| formula | space group | theory | result |
|---|---|---|---|
| Sc<sub>2</sub>CoSn | P4/mmm | PBEsol+DMFT | γ<sub>el</sub> 12.872 mJ/(mol K²) |
| CaY<sub>3</sub>Te<sub>4</sub> | Cmmm | r2SCAN+rVV10 | energy above the convex hull 35 meV per atom; cohesion energy 4.79 eV/atom; density of states at the Fermi energy 0.51 per eV per atom; bare linear specific-heat coefficient γ<sub>b</sub> 9.60 mJ/(mol K²); density 5.77 g cm⁻³; E<sub>form</sub> (SOC) -1.621 eV/atom |
| Tl<sub>2</sub>Cr<sub>3</sub>Se<sub>6</sub> | C2/m | r2SCAN meta-GGA | energy above the convex hull 1 meV per atom; cohesion energy 3.44 eV/atom; density of states at the Fermi energy 0.28 per eV per atom; bare linear specific-heat coefficient γ<sub>b</sub> 7.4 mJ/(mol K²); density 6.42 g cm⁻³; E<sub>form</sub> (SOC) -0.705 eV/atom |
| CdFe<sub>2</sub>SiP | I4mm | PBEsol+DMFT | γ<sub>el</sub> 18.670 mJ/(mol K²) |
| C<sub>2</sub>H<sub>7</sub>NS | Cc | r2SCAN+rVV10 | C<sub>V</sub>,m at 50 K 26 J/(mol K); C<sub>V</sub>,m at 100 K 46 J/(mol K); C<sub>V</sub>,m at 200 K 69 J/(mol K); C<sub>V</sub>,m at 298 K 90 J/(mol K); C<sub>V</sub>,m at 600 K 151 J/(mol K); C<sub>V</sub>,m at 1000 K 200 J/(mol K) |
| TaW<sub>6</sub>Mo | P4/mmm | PBEsol+DMFT | γ<sub>el</sub> 7.664 mJ/(mol K²) |
| Ca2Zn4Ga3Al | P-4m2 | r2SCAN meta-GGA | energy above the convex hull 15 meV per atom; cohesion energy 2.60 eV/atom; density of states at the Fermi energy 0.33 per eV per atom; bare linear specific-heat coefficient γ<sub>b</sub> 7.9 mJ/(mol K²); density 5.11 g cm⁻³ |
| ZrGaSb | Fdd2 | r2SCAN meta-GGA | energy above the convex hull 90 meV per atom; cohesion energy 4.26 eV/atom; density of states at the Fermi energy 0.31 per eV per atom; bare linear specific-heat coefficient γ<sub>b</sub> 2.19 mJ/(mol K²); density 7.62 g cm⁻³; E<sub>form</sub> (SOC) -0.565 eV/atom |